DFT results

## quartz (SiO2) in P3_221, No. 154, H_i–C_O
DFT-r2SCAN results
remark: the host may rearrange around C_O–H_i(-3); C_O–H_i(-3) may not be converged; at or just beyond a band edge in HSE06
charge-state transition level (-/3-) referenced to the VBM: 7.24 eV

## tetragonal TiNi2Pt9 in P4/mmm, No. 123
DFT-r2SCAN results
mean atomic volume: 14.5 A^3/atom

## rhombohedral Al8C3N4 in R-3m, No. 166, holes in the valence band
HSE06+SOC results
Seebeck coefficient at 600 K and a carrier concentration of 1e+18 cm⁻³: -10 μV K⁻¹
Seebeck coefficient at 600 K and a carrier concentration of 1e+19 cm⁻³: -10 μV K⁻¹
Seebeck coefficient at 600 K and a carrier concentration of 1e+20 cm⁻³: -9 μV K⁻¹
Seebeck coefficient at 600 K and a carrier concentration of 1e+21 cm⁻³: -6 μV K⁻¹

## tetragonal UGeO4 in I4_1/amd, No. 141
r2SCAN+U results
net magnetization: 0.00 μB per atom

## MnRuRhSb in F-43m
DFT-r2SCAN results
magnetic moment on the manganese atom: 3.92 Bohr magnetons
magnetic moment on the ruthenium atom: 0.54 Bohr magnetons
magnetic moment on the rhodium atom: 0.53 Bohr magnetons

## triclinic EuMo(PO4)2 in P-1, No. 2
r2SCAN+U results
number of 3p electrons per phosphorus atom in filled states: 1.0
EF-referenced center of mass of the occupied P 3p partial DOS: -6.82 eV
number of 2p electrons per oxygen atom in filled states: 5.0
EF-referenced center of mass of the occupied O 2p partial DOS: -4.59 eV

## (10-10) hexagonal La3NiInS7 surface in P6_3, No. 173, outermost layer a half-occupied layer of Ni, subsurface S
DFT-r2SCAN results
surface energy per unit area: 0.65 J/m2

## NaCl-type SrTe, Sb_Te
r2SCAN+rVV10 with HSE06 band edges results
charge-state transition level (+/0) referenced to the VBM: 0.28 eV
charge-state transition level (+/0) under the CBM: 2.17 eV
charge-state transition level (0/-) referenced to the VBM: 0.92 eV
charge-state transition level (0/-) under the CBM: 1.53 eV

## rhombohedral TiBe3 in R-3m, No. 166
DFT-r2SCAN results
shear modulus: 119 GPa
E-modulus: 273 GPa
lateral contraction ratio ν: 0.15
calculated density: 3.04 g/cm3
bulk modulus: 129 GPa
universal anisotropic index: 0.06
experiment: density 3.008 g/cm³ (X-ray density)

## Fe3Sn7 in Im-3m
DFT-r2SCAN results
energy of the lowest non-ferromagnetic order relative to the ferromagnetic state: -25.4 meV per magnetic atom

## hexagonal TaNi5 in P-62m, No. 189, -4.5% uniaxial strain along [0001]
DFT-r2SCAN results
cell length a: 4.495 Å
unit-cell edge length c: 3.875 Å
calculated density: 11.62 g/cm3
mean nearest-neighbour (NN) spacing: 2.432 Å
minimum distance from Ni to its nearest neighbors: 2.412 Å
longest Ni–neighbour distance in the first coordination sphere: 2.828 Å

## monoclinic Mg3Co2Ga7 in C2/c, No. 15
DFT-r2SCAN results
density of states at the Fermi level: 0.39 per eV per atom